Calculated properties

HSE06 with spin–orbit coupling run on Ba₂LiN₄Re in P2₁/m, electrons finished: highest power factor over relaxation time (300 K) = 5.2 ×10¹⁰ W/(m K² s), highest power factor over relaxation time (600 K) = 13 ×10¹⁰ W/(m K² s), highest power factor over relaxation time (900 K) = 22 ×10¹⁰ W/(m K² s)
r2SCAN with spin–orbit coupling run on MgS₄Ta₂ in Imm2, holes (remark: The undoped crystal's own electrons and holes change the coefficient by 10 μV/K or more up to 10¹⁸ per cm³ at 300 K, up to 10¹⁹ at 600 K and up to 10²⁰ at 900 K, and the second set's often at heavier doping and lower temperature too. Those values, of which some even have their sign reversed, hang on the gap, and on giving electrons and holes the same relaxation time. r2SCAN usually makes a gap too narrow. HSE06 gives these bands a gap of 0.48 eV) finished: highest power factor over relaxation time (300 K) = 4.4 ×10¹⁰ W/(m K² s), highest power factor over relaxation time (600 K) = 16 ×10¹⁰ W/(m K² s), highest power factor over relaxation time (900 K) = 32 ×10¹⁰ W/(m K² s)
HSE06 with spin–orbit coupling run on AsCdPSn in R3m, electrons finished: highest power factor over relaxation time (300 K) = 3.8 ×10¹⁰ W/(m K² s), highest power factor over relaxation time (600 K) = 16 ×10¹⁰ W/(m K² s), highest power factor over relaxation time (900 K) = 35 ×10¹⁰ W/(m K² s)
HSE06 with spin–orbit coupling run on B₂CsO₆Ta in Pmn2₁, electrons finished: highest power factor over relaxation time (300 K) = 7.1 ×10¹⁰ W/(m K² s), highest power factor over relaxation time (600 K) = 19 ×10¹⁰ W/(m K² s), highest power factor over relaxation time (900 K) = 32 ×10¹⁰ W/(m K² s)
HSE06 with spin–orbit coupling run on BaP₄Te₂ in Pnma, electrons finished: highest power factor over relaxation time (with a coefficient of at least 100 microvolt per K, 300 K) = 3.5 ×10¹⁰ W/(m K² s)
r2SCAN with spin–orbit coupling run on double perovskite cesium sodium bismuth chloride, electrons finished: highest power factor over relaxation time (with a coefficient of at least 100 microvolt per K, 300 K) = 6.8 ×10¹⁰ W/(m K² s)
HSE06 with spin–orbit coupling run on Ba4Zn3F14 in P-62m, holes (remark: The holes are so heavy that they may hop rather than move in bands, which the calculation assumes) finished: highest power factor over relaxation time (300 K) = 3.1 ×10¹⁰ W/(m K² s), highest power factor over relaxation time (600 K) = 6.7 ×10¹⁰ W/(m K² s), highest power factor over relaxation time (900 K) = 7.9 ×10¹⁰ W/(m K² s)
HSE06 with spin–orbit coupling run on Ag2InGaSe4 in I-4, electrons finished: highest power factor over relaxation time (300 K) = 1.3 ×10¹⁰ W/(m K² s), highest power factor over relaxation time (600 K) = 3.6 ×10¹⁰ W/(m K² s), highest power factor over relaxation time (900 K) = 6.4 ×10¹⁰ W/(m K² s)
r2SCAN with spin–orbit coupling run on BABF in P6̄2c, holes (remark: The holes are so heavy that they may hop rather than move in bands, which the calculation assumes) finished: highest power factor over relaxation time (300 K) = 22 ×10¹⁰ W/(m K² s), highest power factor over relaxation time (600 K) = 24 ×10¹⁰ W/(m K² s), highest power factor over relaxation time (900 K) = 22 ×10¹⁰ W/(m K² s)
r2SCAN with spin–orbit coupling run on CaB2C2 in I4/mcm, electrons (remark: The undoped crystal's own electrons and holes change the coefficient by 10 μV/K or more up to 10¹⁸ per cm³ at 600 K and up to 10¹⁹ at 900 K, and the second set's often at heavier doping and lower temperature too. Those values hang on the gap, and on giving electrons and holes the same relaxation time. r2SCAN usually makes a gap too narrow. HSE06 gives these bands a gap of 0.98 eV) finished: highest power factor over relaxation time (300 K) = 8.6 ×10¹⁰ W/(m K² s), highest power factor over relaxation time (600 K) = 33 ×10¹⁰ W/(m K² s), highest power factor over relaxation time (900 K) = 71 ×10¹⁰ W/(m K² s)
r2SCAN with spin–orbit coupling run on tungsten trioxide in P4̄2₁m, electrons finished: highest power factor over relaxation time (300 K) = 13 ×10¹⁰ W/(m K² s), highest power factor over relaxation time (600 K) = 27 ×10¹⁰ W/(m K² s), highest power factor over relaxation time (900 K) = 41 ×10¹⁰ W/(m K² s)
r2SCAN with spin–orbit coupling run on orthorhombic AsCa₃N, electrons finished: highest power factor over relaxation time (300 K) = 5.8 ×10¹⁰ W/(m K² s), highest power factor over relaxation time (600 K) = 16 ×10¹⁰ W/(m K² s), highest power factor over relaxation time (900 K) = 29 ×10¹⁰ W/(m K² s)